Calculated properties

According to r2SCAN, AgSb₂As (space group P4mm, #99) has a g(EF) of 0.35 per eV per atom.
According to r2SCAN, Ti₅TaNb₂ (space group Cm, #8) has a g(EF) of 1.21 per eV per atom.
At the r2SCAN level, SrMg₄ZnIn₂ (space group R3̄m, #166) shows a g(EF) of 0.30 per eV per atom.
According to r2SCAN, Nb₂Pd₈Pt (space group C2/m, #12) has a g(EF) of 0.64 per eV per atom.
According to r2SCAN, MnCoRuAl (space group F-43m) has a g(EF) of 0.40 per eV per atom.
At the r2SCAN level, Y6PSe2S3 (space group C2/m) shows a g(EF) of 0.37 per eV per atom.
At the r2SCAN level, YZn₂In₂ (space group I4/mmm, #139) shows a g(EF) of 0.20 per eV per atom.
At the r2SCAN+rVV10 level, Sr₂ZnAs₂ (space group P6̄m2, #187) shows a g(EF) of 0.11 per eV per atom.
At the r2SCAN level, CaPd₂Zn₄ (space group P4₂/mnm, #136) shows a g(EF) of 0.31 per eV per atom.
At the r2SCAN level, La₆Si₂ON (space group Fm3̄m, #225) shows a g(EF) of 0.71 per eV per atom.
At the r2SCAN+rVV10 level, AgRhTe4 (space group P2/m) shows a g(EF) of 0.33 per eV per atom.
According to r2SCAN+U, Mn₄O₇F (space group Pc, #7) has a g(EF) of 0.059 per eV per atom.
At the r2SCAN level, HfCo₆Zn₆ (space group Immm, #71) shows a g(EF) of 0.42 per eV per atom.
According to r2SCAN, CaAu4Zn2Al (space group R-3m) has a g(EF) of 0.32 per eV per atom.
At the r2SCAN level, Hf₂RuSi₂ (space group Immm, #71) shows a g(EF) of 0.44 per eV per atom.
According to r2SCAN, Ru (space group Fm-3m) has a g(EF) of 1.05 per eV per atom.
According to r2SCAN, La₂PdIn₃ (space group Pmm2, #25) has a g(EF) of 0.56 per eV per atom.
At the r2SCAN level, Mg₆GaGe₂ (space group Immm, #71) shows a g(EF) of 0.26 per eV per atom.
According to r2SCAN, LaPdGa₂Al (space group I4̄m2, #119) has a g(EF) of 0.43 per eV per atom.
According to r2SCAN, Sr₂PtScO₆ (space group Fm3̄m, #225) has a g(EF) of 0.38 per eV per atom.
According to r2SCAN, TaCr (space group P63/mmc) has a g(EF) of 0.63 per eV per atom.
According to r2SCAN, YMnSi (space group P4/nmm) has a g(EF) of 0.38 per eV per atom.
At the r2SCAN level, Pd3Au2B (space group Immm) shows a g(EF) of 0.30 per eV per atom.
At the r2SCAN level, Ag₂Zn₃Ga₃ (space group C2/m, #12) shows a g(EF) of 0.24 per eV per atom.
At the r2SCAN level, Ba₂PdAu (space group P4/mmm, #123) shows a g(EF) of 0.48 per eV per atom.
At the r2SCAN level, PtSnGe (space group F4̄3m, #216) shows a g(EF) of 0.33 per eV per atom.
At the r2SCAN level, Ti₃Ru₄In (space group R3̄m, #166) shows a g(EF) of 0.61 per eV per atom.
According to r2SCAN, Gd₂CBr (space group P6₃/mmc, #194) has a g(EF) of 0.25 per eV per atom.
At the r2SCAN level, WNi₃Rh (space group P2₁/m, #11) shows a g(EF) of 0.80 per eV per atom.
According to r2SCAN+rVV10, Ca8As5P (space group I-4) has a g(EF) of 0.75 per eV per atom.
According to r2SCAN, MgRh₃B (space group P6₃/mmc, #194) has a g(EF) of 0.82 per eV per atom.
At the r2SCAN level, ScVAs (space group Pnma, #62) shows a g(EF) of 0.52 per eV per atom.